DFT results

Formula; Space group; Functional; Result
Ba2CoO4; P21/c; r²SCAN; "volume of the unit cell (28 atoms) 474.6 Å³; volume per atom 16.95 Å³"
rhombohedral PbNS3; R-3, #148; r²SCAN+rVV10; "volume of the unit cell (hexagonal axes) 611.5 Å³; number of atoms in the cell 30"